First-principles data

When tetragonal Co<sub>4</sub>K<sub>3</sub>O<sub>8</sub> [No. 81] is calculated with r2SCAN+U, the calculated direct gap E<sub>g</sub>^dir is 0.97 eV.